Simulation summary

r2SCAN gives orthorhombic PtAu2Ga6 (space group #71) an elastic constant C11 of 122 GPa, an elastic constant C12 of 80.3 GPa, an elastic constant C13 of 69.2 GPa, an elastic constant C22 of 106 GPa, an elastic constant C23 of 82.9 GPa and an elastic constant C33 of 120 GPa.
r2SCAN+U gives monoclinic NiMnIn2O6 (space group #14) an elastic constant C44 of 91.5 GPa, an elastic constant C55 of 78.5 GPa, an elastic constant C66 of 92.1 GPa, an elastic constant C15 of -5.6 GPa, an elastic constant C25 of -8.0 GPa and an elastic constant C35 of 4.7 GPa.
r2SCAN predicts that tetragonal LaYRu2Si2 (space group #99) has an elastic constant C11 of 205 GPa, an elastic constant C12 of 70.2 GPa, an elastic constant C13 of 52.6 GPa, an elastic constant C33 of 88.7 GPa, an elastic constant C44 of 34.4 GPa and an elastic constant C66 of 104 GPa.
r2SCAN+rVV10 and r2SCAN gives monoclinic Ag2HgGeTe2S2 (space group #5) an elastic constant C46 of 1.8 GPa.